BaSrGa2 in Amm2 / r2SCAN / unit cell volume: 269.5 Å³ / number of formula units Z: 2
InAl7Ir2Ba2 in P2/m, monoclinic / PBEsol / unit cell volume: 257.4 Å³ / number of formula units Z: 1
CrAlLi2O4 in R-3m, rhombohedral / HSE06 / unit cell volume (hexagonal axes, 24 atoms): 199.7 Å³
Fe2YMg2 in I4/mmm, tetragonal / r2SCAN / unit cell volume (10 atoms): 198.1 Å³ / volume per atom: 19.81 Å³
Sc5N4 in R-3m / r2SCAN / unit cell volume (hexagonal axes, 27 atoms): 349.1 Å³
defect chalcopyrite In2CdTe4 in I-4, tetragonal / MS2 / unit cell volume: 495.5 Å³ / number of atoms in the cell: 14
Cd2Pb2Se3Te in Pm, monoclinic / SevenNet-l3i5 (machine-learned potential) / unit cell volume: 294.4 Å³ / number of atoms in the cell: 8 / volume per atom: 36.80 Å³
Li in Im-3m / r2SCAN / unit cell volume (2 atoms): 42.28 Å³